Calculated properties

formula; space group; functional; volume [Å³ per atom]
AlMnTa; Cmcm, No. 63; DFT-r2SCAN; 15
RuTaWV; F-43m, No. 216; DFT-r2SCAN; 15
MnPd9Te2; P4/mmm; DFT-r2SCAN; 16
SnSrNaK; F-43m, No. 216; DFT-r2SCAN; 33